First-principles data

At the r2SCAN+rVV10 with HSE06 band edges level, PtTe$_2$/In2Se3-oct bilayer (remark: unreliable, as it has next to no gap; this method failed a lab check: barrier for holes) shows a hole barrier from the lower sheet into the upper of -1.94 eV. According to r2SCAN+rVV10 with HSE06 band edges, WTeSe/ZrSe$_2$ bilayer (remark: this method failed a lab check: barrier for holes) has a hole barrier from the lower sheet into the upper of -0.528 eV. According to r2SCAN+rVV10 with HSE06 band edges, MoTe$_2$/SnSe bilayer (remark: this method failed a lab check: barrier for holes) has a hole barrier from the lower sheet into the upper of 0.358 eV. At the r2SCAN+rVV10 with HSE06 band edges level, Sb$_2$Te$_2$Se/HfS$_2$ bilayer (remark: this method failed a lab check: barrier for holes) shows a hole barrier from the lower sheet into the upper of -1.546 eV. At the r2SCAN+rVV10 with HSE06 band edges level, Mo$_x$W$_{1-x}$Se$_2$ (x = 0.75)/MoSTe bilayer (remark: this method failed a lab check: barrier for holes) shows a hole barrier from the lower sheet into the upper of 0.691 eV. At the r2SCAN+rVV10 with HSE06 band edges level, YOI on WTeSe (remark: this method failed a lab check: barrier for holes) shows a hole barrier from the lower sheet into the upper of 1.47 eV.